At the r2SCAN level, AgMnSe2 (silver manganese selenide) (I-42d) shows a cell volume per atom of 25.0 Å³ per atom. According to r2SCAN, ScIr3B2 (scandium iridium boride) (P6/mmm) has a cell volume per atom of 12.8 Å³ per atom.